crystal, symmetry, theory, result
Nb4AlSiN2, P-6m2, PBEsol, cell volume V (8 atoms) 107.9 Å³
rhombohedral Ga5P2As3, No. 160, PBEsol, "cell volume (hexagonal axes, 30 atoms) 648.1 Å³"
SbTeI, C2/m, vdW-DF2, volume of the conventional unit cell 499.9 Å³; number of formula units Z 4
orthorhombic AlGa2NAs2, No. 44, PBEsol, unit cell volume 215.7 Å³; number of formula units Z 2